DFT results

Cs2NaZnF6 in Fm-3m; r2SCAN meta-GGA; lowest optical phonon frequency at Γ (imaginary shown as negative): 80.86 cm⁻¹
anti-CdCl2-type Y2C, +3% shear strain between [11-20] and [1-100]; r2SCAN meta-GGA; lowest optical phonon frequency at Γ (imaginary shown as negative): 128.4 cm⁻¹
SnSiO4 in Cmmm, +2% uniaxial strain along [001]; DFT (PBEsol); lowest optical phonon frequency at Γ (imaginary shown as negative): 142.6 cm⁻¹; Tr(κL)/3 at 300 K with zero isotopic mass variance: 21.45 W/m-K
CdZn6S7 in R3m; HSE06 hybrid DFT; lowest optical phonon frequency at Γ (imaginary shown as negative): 32.93 cm⁻¹